Calculated properties

Task: estimate the r²SCAN+rVV10 result for ScNa2KI6 [R3, No. 146].
Answer: formation enthalpy -1.5 eV atom⁻¹

Q: What does r²SCAN give for orthorhombic BaBr2?
A: The formation enthalpy is -2.5 eV atom⁻¹.
In the lab, it shows a formation enthalpy of -754.5 kJ/mol, or -2.607 eV/atom (C23, 298 K).

Task: estimate the r²SCAN result for Al6NiY [P4/mmm, No. 123].
Answer: formation enthalpy -0.4 eV atom⁻¹

Task: estimate the HSE result for AuAgCu6In4 [P3m1] (remark: doubtful: it includes the strain energy of another functional's geometry).
Answer: formation enthalpy 0.0 eV atom⁻¹

Q: What does r²SCAN give for BaPd8As4 [I4/m]?
A: The formation enthalpy is -0.6 eV atom⁻¹.

Q: What does r²SCAN give for ZnHgKF6 [P-31c, No. 163]?
A: The formation enthalpy is -2.1 eV atom⁻¹.

Q: What does r²SCAN give for ZnY5Si2 [I4/mcm, No. 140]?
A: The formation enthalpy is -0.6 eV atom⁻¹.

Task: estimate the RPA@r²SCAN result for W2B [I4/mcm, No. 140].
Answer: formation enthalpy -0.3 eV atom⁻¹
Experimentally, it has a formation enthalpy of -65.3 kJ/mol (tetragonal C16 CuAl2-type, 298 K).

Q: What does GGA-PBEsol give for RuNb4 [R-3m, No. 166]?
A: The formation enthalpy is -0.2 eV atom⁻¹.

Q: What does GGA-PBEsol give for AuPtFe2 [P4/mmm, No. 123]?
A: The formation enthalpy is 0.0 eV atom⁻¹.

Q: What does r²SCAN give for Pt5Cu6Ag [Cmmm]?
A: The formation enthalpy is -0.1 eV atom⁻¹.

Q: What does r²SCAN give for ScRh6Sn4 [P-6m2]?
A: The formation enthalpy is -0.5 eV atom⁻¹.

Q: What does r²SCAN give for NaTl2AsF6 [Fm-3m]?
A: The formation enthalpy is -2.2 eV atom⁻¹.

Q: What does r²SCAN give for WOF4 [I4, No. 79]?
A: The formation enthalpy is -2.8 eV atom⁻¹.
As measured, WOF4 (C2/m) has a formation enthalpy of -1394.4 kJ/mol (298.15 K).

Q: What does r²SCAN give for CuZr6C4 [Cmcm, No. 63]?
A: The formation enthalpy is -0.8 eV atom⁻¹.

Q: What does HSE give for MoLaN3 [C2/c, No. 15]?
A: The formation enthalpy is -0.9 eV atom⁻¹.

Q: What does HSE give for BeMgGe2As4 [I-4, No. 82]?
A: The formation enthalpy is -0.2 eV atom⁻¹.

Task: estimate the r²SCAN+rVV10 result for CeBa4O6 [R-3c, No. 167].
Answer: formation enthalpy -3.1 eV atom⁻¹

Q: What does r²SCAN+rVV10 give for RbCsSe5 [Cm, No. 8]?
A: The formation enthalpy is -0.7 eV atom⁻¹.

Q: What does r²SCAN+rVV10 give for a random solid solution of Te1−xOx (x = 0.067) [P3_121, No. 152] (remark: The cell didn't keep the structure that is given, since its atoms moved up to 0.9 Å from their sites, so its values are those of a distorted form)?
A: The formation enthalpy is 0.0 eV atom⁻¹.

Q: What does r²SCAN+U give for Na4ZnFeO6 [C2]?
A: The formation enthalpy is -1.5 eV atom⁻¹.

Q: What does r²SCAN give for Ca2ZnSn [Amm2]?
A: The formation enthalpy is -0.5 eV atom⁻¹.

Task: estimate the r²SCAN result for Ni7Y3Si2 [R-3m, No. 166].
Answer: formation enthalpy -0.6 eV atom⁻¹

Task: estimate the r²SCAN result for Hf5BN3 [P3m1, No. 156].
Answer: formation enthalpy -1.5 eV atom⁻¹

Task: estimate the DFT-LDA result for NaKRbFrOBr2 [Imm2, No. 44].
Answer: formation enthalpy -1.7 eV atom⁻¹

Task: estimate the SevenNet-0 (machine-learned potential) result for Co4MgCa [F-43m, No. 216].
Answer: formation enthalpy 0.0 eV atom⁻¹

Q: What does r²SCAN+rVV10 give for TaN3H9F5 [P2_1/c, No. 14]?
A: The formation enthalpy is -1.5 eV atom⁻¹.

Q: What does rev-vdW-DF2 give for SnHfWS6 [P3m1]?
A: The formation enthalpy is -0.9 eV atom⁻¹.

Q: What does GGA-PBEsol give for Al2In4AsSb5 [P3m1, No. 156]?
A: The formation enthalpy is -0.1 eV atom⁻¹.

Q: What does mBEEF give for PtSnTiS6 [P3m1, No. 156] (remark: doubtful: it includes the strain energy of another functional's geometry)?
A: The formation enthalpy is -0.7 eV atom⁻¹.

Q: What does r²SCAN give for IrTiGe [Ima2, No. 46]?
A: The formation enthalpy is -0.8 eV atom⁻¹.

Task: estimate the r²SCAN0 result for PdPtF6 [R-3].
Answer: formation enthalpy -1.7 eV atom⁻¹